Calculations on Tl_{In} (site 2 of 2) in InZr3 (P63/mmc, No. 194) (1 out of 8) with HISS yield a near-Fermi-level density of states (DOS, window half-width ≈ 0.4 eV) of 0.685 states/eV per atom.
With r2SCAN+rVV10, we obtain for Pd9MnV2 (P4/mmm, No. 123) (keeping the Nb2MnPd9 lattice) a near-Fermi-level density of states (DOS, window half-width ≈ 0.4 eV) of 0.916 states/eV per atom, a spin polarisation in the vicinity of the Fermi level of 36.13 % and a largest local magnetic moment (spin contribution) of 4.356 μB.
With PBEsol+D3(BJ), we obtain for Sb_{P} (site 3 of 3) in Cu3AgCa2P4 (P-4m2, No. 115) (25% Sb doping) a near-Fermi-level density of states (DOS, window half-width ≈ 0.4 eV) of 0.304 states/eV per atom.
Calculations on Ta9S8 (P1, No. 1) with LDA yield a near-Fermi-level density of states (DOS, window half-width ≈ 0.4 eV) of 0.415 states/eV per atom.
With r2SCAN+SOC, we obtain for HfTaNbC2 (C2) a near-Fermi-level density of states (DOS, window half-width ≈ 0.4 eV) of 0.302 states/eV per atom.
With PBEsol, we obtain for WHfO4 (P4/nmm, No. 129) (biaxially strained by +1% in the (001) plane) a near-Fermi-level density of states (DOS, window half-width ≈ 0.4 eV) of 0.669 states/eV per atom, an elastic strain energy of 3.792 meV atom⁻¹ and a mean biaxial stress (tension positive) of 6.573 GPa.
With rev-vdW-DF2, we obtain for neutral Vac_{N} in GaRuSr2N (P4/mmm, No. 123) (30-atom simulation cell) a near-Fermi-level density of states (DOS, window half-width ≈ 0.4 eV) of 0.600 states/eV per atom.
Calculations on As_{S} (next to 3 W) in WTaS2Se2 (R3m, No. 160) (12.5% As doping) with r2SCAN+D3(BJ) (remark: doubtful: the cells may differ in a second way, such as a distortion that only some of them made, so their differences needn't come from the stated change) yield a near-Fermi-level density of states (DOS, window half-width ≈ 0.4 eV) of 0.446 states/eV per atom.
Calculations on La4AsS7 (P-4m2, No. 115) with r2SCAN yield a near-Fermi-level density of states (DOS, window half-width ≈ 0.4 eV) of 0.172 states/eV per atom.
With PBEsol, we obtain for Zn4Ca2SrBaSi4 (C2/m, No. 12) (remark: doubtful) a near-Fermi-level density of states (DOS, window half-width ≈ 0.4 eV) of 0.273 states/eV per atom.
Calculations on Hf2ZrZn3Al6 (C2/m) with WC yield a near-Fermi-level density of states (DOS, window half-width ≈ 0.4 eV) of 0.267 states/eV per atom.
Calculations on As substituting for Si (site 1 of 3) in Mn11Si5 (Pm-3m) (1 in 10) with PBEsol (remark: doubtful) yield a near-Fermi-level density of states (DOS, window half-width ≈ 0.4 eV) of 0.976 states/eV per atom, a spin polarisation in the vicinity of the Fermi level of 54.39 %, a net spin magnetisation per cell of 4.312 μB and a largest local magnetic moment (spin contribution) of 2.238 μB.
With PBEsol, we obtain for Heusler InAg2Ce a near-Fermi-level density of states (DOS, window half-width ≈ 0.4 eV) of 2.284 states/eV per atom, a spin polarisation in the vicinity of the Fermi level of 57.31 % and a largest local magnetic moment (spin contribution) of 0.671 μB. As measured, it has an ordered moment of 0.95 μB (L21 Heusler, for Ce, 2 K, neutron diffraction).
With PBEsol, we obtain for BiYbBa2O6 (R-3, No. 148) a near-Fermi-level density of states (DOS, window half-width ≈ 0.4 eV) of 1.540 states/eV per atom.
With LDA, we obtain for Mo3TiS6Te2 (P3m1, No. 156) (biaxially strained by +1.5% in the (0001) plane) a near-Fermi-level density of states (DOS, window half-width ≈ 0.4 eV) of 0.224 states/eV per atom, an elastic strain energy of 6.323 meV atom⁻¹ and a mean biaxial stress (tension positive) of 3.520 GPa.
With optB88-vdW, we obtain for rutile IrO2 a near-Fermi-level density of states (DOS, window half-width ≈ 0.4 eV) of 0.479 states/eV per atom.
With WC, we obtain for In2Mg2Co (P4/mmm, No. 123) a near-Fermi-level density of states (DOS, window half-width ≈ 0.4 eV) of 0.493 states/eV per atom.
With PBEsol, we obtain for CdZnCo4Mg6Si4 (Cm, No. 8) a near-Fermi-level density of states (DOS, window half-width ≈ 0.4 eV) of 0.345 states/eV per atom.
Calculations on Lu6As2PSb3 (C2/m, No. 12) with r2SCAN yield a near-Fermi-level density of states (DOS, window half-width ≈ 0.4 eV) of 0.134 states/eV per atom, a G_Hill of 52.86 GPa, an aggregate Young's modulus Y (VRH) of 129.0 GPa, a VRH Poisson's ratio of 0.220, a polycrystalline longitudinal sound velocity of 4.081 km s⁻¹ and a transverse wave speed cT in a polycrystalline solid of 2.445 km s⁻¹.
With r2SCAN, we obtain for Sc8B2N2Se3S (C2/m, No. 12) (keeping the Sc8C2N2Se3S lattice) a near-Fermi-level density of states (DOS, window half-width ≈ 0.4 eV) of 0.181 states/eV per atom.
Calculations on Ni3Sb (Pm-3m, No. 221) with PBEsol yield a near-Fermi-level density of states (DOS, window half-width ≈ 0.4 eV) of 0.768 states/eV per atom.
Calculations on Pt2Se3Te (C2/m, No. 12) with optB88-vdW yield a near-Fermi-level density of states (DOS, window half-width ≈ 0.4 eV) of 0.304 states/eV per atom.
With HSE06, we obtain for neutral Vac_{Si} (site 3 of 5) in SnSi5C4Ge2 (Pm, No. 6) (24-atom simulation cell) a near-Fermi-level density of states (DOS, window half-width ≈ 0.4 eV) of 0.109 states/eV per atom.
Calculations on Ti2CaO4 (Cmcm, No. 63) (+3% shear, axes [100] and [001]) with PBEsol yield a near-Fermi-level density of states (DOS, window half-width ≈ 0.4 eV) of 0.420 states/eV per atom, an elastic strain energy of 2.886 meV atom⁻¹ and a shear component of the stress tensor of 2.922 GPa.